Calculated properties

PBEsol+DMFT gives RePd2PtO6 (Cmmm) an electronic specific-heat coefficient γ of 47.86 mJ/(mol K²). r²SCAN+rVV10 predicts that tetragonal CaAgBi$_{2}$ (P4/mmm, no. 123) has an energy above hull (E$_{hull}$) of 106 meV/atom, an atomization energy per atom of 3.00 eV atom⁻¹, an electronic DOS g(E$_{F}$) of 0.39 per eV per atom, a band value of the electronic specific heat coefficient of 3.64 mJ/(mol K²), a density ρ of 8.88 g/cc and a formation energy with SOC of -0.376 eV atom⁻¹.